Compound, Space group, Functional, Result
monoclinic NiIr3O6, "P2/m, No. 10", r2SCAN+U, dNN(Ir–O) 1.86 Å; dNN(Ni–O) 2.12 Å
monoclinic ScPaSe4, "C2/m, No. 12", r2SCAN+rVV10, dNN(Sc–Se) 2.71 Å; dNN(Pa–Se) 2.73 Å
triclinic Am3Si2B6O16, "P-1, No. 2", DFT (r2SCAN), dNN(B–O) 1.34 Å; dNN(Si–O) 1.62 Å; dNN(Am–O) 2.56 Å
orthorhombic Sr3Pd2Cu, "Pnma, No. 62", DFT (r2SCAN), dNN(Pd–Cu) 2.56 Å; dNN(Sr–Cu) 3.11 Å
tetragonal Li2TlGaO4, "I-42m, No. 121", DFT (r2SCAN), dNN(Ga–O) 1.85 Å; dNN(Li–O) 1.97 Å; dNN(Tl–O) 2.16 Å
cubic Ba2ZrNbO6, "Fm-3m, No. 225", DFT (r2SCAN), dNN(Nb–O) 2.04 Å; dNN(Zr–O) 2.12 Å; dNN(Ba–O) 2.94 Å
monoclinic Ir4Ge3Si, "Pm, No. 6", DFT (r2SCAN), dNN(Ir–Si) 2.41 Å; dNN(Ir–Ge) 2.45 Å
rhombohedral lanthanum scandate, "R-3c, No. 167", DFT (r2SCAN), dNN(Sc–O) 2.09 Å; dNN(La–O) 2.36 Å
rhombohedral W7Mn, "R-3m, No. 166", DFT (r2SCAN), dNN(W–Mn) 2.70 Å; minimum W–W interatomic distance 2.72 Å
Rb2KInCl4, P2/m, r2SCAN+rVV10, dNN(K–Cl) 3.14 Å; dNN(In–Cl) 3.18 Å; dNN(Rb–Cl) 3.23 Å
monoclinic Sn5TeSe5, "C2/m, No. 12", r2SCAN+rVV10, dNN(Sn–Se) 2.79 Å; dNN(Sn–Te) 2.96 Å
monoclinic YScZn3, "C2/m, No. 12", DFT (r2SCAN), minimum Zn–Zn interatomic distance 2.59 Å; dNN(Sc–Zn) 2.79 Å; dNN(Y–Zn) 2.99 Å
rhombohedral K8HI4Cl3, "R-3m, No. 166", r2SCAN+rVV10, dNN(K–H) 3.09 Å; dNN(K–Cl) 3.16 Å; dNN(K–I) 3.43 Å
Ca4Bi2N, I4/mmm, r2SCAN+rVV10, dNN(Ca–N) 2.40 Å; dNN(Ca–Bi) 3.26 Å
La2PdPt4Zn3, P-4m2, DFT (r2SCAN), dNN(Pt–Zn) 2.48 Å; dNN(Pd–Pt) 2.70 Å; dNN(La–Pt) 3.10 Å
cubic CaAlF6, "Fm-3m, No. 225", DFT (r2SCAN), dNN(Al–F) 1.79 Å; dNN(Ca–F) 2.25 Å
orthorhombic RhBi3, "Cmcm, No. 63", r2SCAN+rVV10, dNN(Rh–Bi) 2.78 Å
monoclinic Sr2NpO5, "C2/c, No. 15", DFT (r2SCAN), dNN(Np–O) 1.96 Å; dNN(Sr–O) 2.45 Å
Ag2CoScF7, Imma, r2SCAN+U, dNN(Co–F) 1.99 Å; dNN(Sc–F) 2.00 Å; dNN(Ag–F) 2.34 Å
tetragonal RhAg2Zn5, "I4/mmm, No. 139", DFT (r2SCAN), dNN(Rh–Zn) 2.64 Å; minimum Zn–Zn interatomic distance 2.64 Å; dNN(Ag–Zn) 2.72 Å
rhombohedral LiSc3Cl8, "R-3m, No. 166", r2SCAN+rVV10, dNN(Li–Cl) 2.53 Å; dNN(Sc–Cl) 2.54 Å
tetragonal Cs2RbPaF8, "I-4m2, No. 119", DFT (r2SCAN), dNN(Pa–F) 2.22 Å; dNN(Rb–F) 2.92 Å; dNN(Cs–F) 2.96 Å
trigonal CaLaPt2P2, "P-3m1, No. 164", DFT (r2SCAN), dNN(Pt–P) 2.39 Å; dNN(Ca–Pt) 3.13 Å; dNN(La–P) 3.16 Å
tetragonal LiMgCoF6, "P42nm, No. 102", r2SCAN+U, dNN(Co–F) 1.88 Å; dNN(Mg–F) 1.96 Å; dNN(Li–F) 1.98 Å